Al3As2Sb (P63mc, #186) by PET-OMat-S (machine-learned potential) → enthalpy of formation -0.33 eV/atom
ordered In1.75Ga0.25O3 (C2/c, #15), O interstitial by r2SCAN with HSE06 band edges (remark: further charges may be stable) → PL FWHM (300 K, electron capture, initial charge +1) 0.60 eV
Sr2Si2Se5 (P21/c, #14), O-on-Se substitution, site 4e at 0.09 0.08 0.94, in the growth that favours it most by r2SCAN+rVV10 with HSE06 band edges → formation energy at the VBM for charge state 0 0.98 eV, formation energy at the VBM for charge state -2 5.50 eV
LaMnFeO5 (Pbam) by r2SCAN+U → electron density-of-states effective mass 4.1 m_0, effective conduction band density of states (300 K) 2.1e+20 per cm³, separation between the lowest conduction band and the next one of the same spin 0.00 eV, spin splitting between the conduction band edges 0.69 eV, mh 1.1 m_0, hole DOS mass mdh 0.99 m_0